With HSE06, we obtain for rhombohedral CaAlSnN₃ (space group No. 160) a magnetic moment of 0.00 μB/formula unit.

Calculations on Ge2As4Te3 (space group P-3m1) with r²SCAN+D4 yield a magnetic moment of 0.00 μB/formula unit.

Calculations on orthorhombic ZnGaON (space group No. 31) with r²SCAN+rVV10 yield a magnetic moment of 0.00 μB/formula unit.

Calculations on orthorhombic NiRh₂Cu (space group No. 25) with r2SCAN yield a magnetic moment of 2.21 μB/formula unit.

With r²SCAN+rVV10, we obtain for Er6PtI10 (space group P-1) (remark: 4f moments left out) a magnetic moment of 0.00 μB/formula unit.

Calculations on monoclinic PdPtNi₃ (space group No. 6) with AM05 (remark: another spin order may be lower) yield a magnetic moment of 2.75 μB/formula unit.

With r2SCAN, we obtain for cubic Ca₆CBi₂O (space group No. 225) a magnetic moment of 0.00 μB/formula unit.

With PBE, we obtain for tetragonal DyCu₂Ge₂ (space group No. 139) (remark: 4f moments left out) a magnetic moment of 0.00 μB/formula unit.

With r²SCAN+U, we obtain for monoclinic SrW₂O₆ (space group No. 12) (remark: the magnetic order is undecided) a magnetic moment of 2.00 μB/formula unit.

With PBEsol, we obtain for ThCoGe3 (space group I4mm) a magnetic moment of 0.00 μB/formula unit.

With LDA, we obtain for rhombohedral Li₄CoCuIn₂ (space group No. 160) a magnetic moment of 0.00 μB/formula unit.

With r2SCAN, we obtain for cubic Ba₂TiReO₆ (space group No. 225) (remark: other calculations of this phase find no net moment) a magnetic moment of 2.24 μB/formula unit.

With PBE, we obtain for tetragonal BaSrTl₆ (space group No. 123) a magnetic moment of 0.00 μB/formula unit.

With r2SCAN, we obtain for cubic HfZr₃CN₃ (space group No. 221) a magnetic moment of 0.00 μB/formula unit.

Calculations on orthorhombic NbSi (space group No. 63) with r2SCAN yield a magnetic moment of 0.00 μB/formula unit.

With r2SCAN, we obtain for Hf3TaAl2C2 (space group P3m1) a magnetic moment of 0.00 μB/formula unit.

Calculations on monoclinic In₁₄Ga₁₃Sn₂P₂₇ (space group No. 6) with r²SCANh yield a magnetic moment of 0.00 μB/formula unit.

With r2SCAN, we obtain for monoclinic HfZr₄N (space group No. 15) a magnetic moment of 0.00 μB/formula unit.

With r2SCAN, we obtain for orthorhombic K₂Au₂SnS₄ (space group No. 21) a magnetic moment of 0.00 μB/formula unit.

Calculations on tetragonal Rb₂Cr₄O₉ (space group No. 84) with PBE+U (remark: another spin order may be lower) yield a magnetic moment of 8.00 μB/formula unit.

With vdW-DF-cx+U+SOC, we obtain for cubic Laves phase EuPt₂ a magnetic moment of 7.06 μB/formula unit.

With r2SCAN, we obtain for ZrMn2CP (space group Cmcm) a magnetic moment of 0.00 μB/formula unit.

With SCAN, we obtain for tetragonal CoNiZnSn (space group No. 99) (remark: another spin order may be lower) a magnetic moment of 1.30 μB/formula unit.

Calculations on hexagonal Zr₂TeI₂ (space group No. 194) with rev-vdW-DF2 yield a magnetic moment of 0.00 μB/formula unit.